{"compound": "rhombohedral Mn₂Co₈Ru₁₀B", "space_group": "R-3m, #166", "method": "r²SCAN", "total magnetic moment [μB/formula unit]": 0.00}
{"compound": "cubic Rb₃TeF", "space_group": "Pm-3m, #221", "method": "r²SCAN", "total magnetic moment [μB/formula unit]": 0.00}
{"compound": "rhombohedral GdCuO₂", "space_group": "R-3m, #166", "method": "GGA-PBEsol", "remark": "other calculations of this phase find no net moment", "total magnetic moment [μB/formula unit]": 7.0}
{"compound": "orthorhombic MgGaBiTe", "space_group": "Pmm2, #25", "method": "r2SCAN+rVV10", "total magnetic moment [μB/formula unit]": 0.00}
{"compound": "Th2NiP2", "space_group": "P63/mmc", "method": "r²SCAN", "total magnetic moment [μB/formula unit]": 0.00}
{"compound": "hexagonal yttrium orthoaluminate", "space_group": "P6₃/mmc, #194", "method": "GGA-PBE", "total magnetic moment [μB/formula unit]": 0.00}
{"compound": "tetragonal MnFe₂ZnN", "space_group": "P4/mmm, #123", "method": "r²SCAN", "remark": "another spin order may be lower", "total magnetic moment [μB/formula unit]": 8.12}
{"compound": "rhombohedral Bi₂MgHfO₆", "space_group": "R3, #146", "method": "r²SCAN", "total magnetic moment [μB/formula unit]": 0.00}
{"compound": "rhombohedral Cs₂NaCr₃F₁₂", "space_group": "R-3m, #166", "method": "PBE+U", "remark": "another spin order may be lower", "total magnetic moment [μB/formula unit]": 9.0}
{"compound": "trigonal Li₂GeAs", "space_group": "P-3m1, #164", "method": "r²SCAN", "total magnetic moment [μB/formula unit]": 0.00}
{"compound": "monoclinic Co₅Pt₃Ge₄", "space_group": "Pm, #6", "method": "r²SCAN", "remark": "another spin order may be lower", "total magnetic moment [μB/formula unit]": 6.61}
{"compound": "tetragonal Ba₇B₃₀", "space_group": "P4/mmm, #123", "method": "r2SCAN+rVV10", "total magnetic moment [μB/formula unit]": 0.00}
{"compound": "monoclinic Hf₂(PO₄)₂(SeO₄)", "space_group": "Pc, #7", "method": "r2SCAN+rVV10", "total magnetic moment [μB/formula unit]": 0.00}
{"compound": "rhombohedral LuAl₂₆B₅₄", "space_group": "R-3m, #166", "method": "GGA-PBEsol", "total magnetic moment [μB/formula unit]": 0.00}
{"compound": "rhombohedral Ge₂MnTe₄", "space_group": "R-3m, #166", "method": "v2-sregTM", "remark": "other calculations of this phase find no net moment", "total magnetic moment [μB/formula unit]": 3.39}
{"compound": "tetragonal Fe₂NiPd₄Au", "space_group": "P4/mmm, #123", "method": "r²SCAN", "remark": "the magnetic order is undecided", "total magnetic moment [μB/formula unit]": 9.0}
{"compound": "monoclinic Ti₇O₈N₃", "space_group": "C2/m, #12", "method": "GGA-PBEsol", "total magnetic moment [μB/formula unit]": 0.00}
{"compound": "Y5ZrZn4", "space_group": "P4/mmm", "method": "r²SCAN", "total magnetic moment [μB/formula unit]": 0.00}
{"compound": "orthorhombic Cs₄TeI₂", "space_group": "Cmmm, #65", "method": "r2SCAN+rVV10", "total magnetic moment [μB/formula unit]": 0.00}
{"compound": "monoclinic Ga₆Se₇", "space_group": "P2₁/m, #11", "method": "r²SCAN", "total magnetic moment [μB/formula unit]": 0.00}
{"compound": "trigonal SrCr₂Ge₂O₈", "space_group": "P-3, #147", "method": "PBE+U", "total magnetic moment [μB/formula unit]": 0.00}
{"compound": "orthorhombic Sr₄CuFeO₈", "space_group": "Cmmm, #65", "method": "r²SCAN", "total magnetic moment [μB/formula unit]": 0.00}
{"compound": "hexagonal Sc₂Co₁₂P₇", "space_group": "P-6, #174", "method": "r²SCAN", "total magnetic moment [μB/formula unit]": 6.13}
{"compound": "orthorhombic ThTaN₂", "space_group": "Pnma, #62", "method": "r²SCAN", "total magnetic moment [μB/formula unit]": 0.00}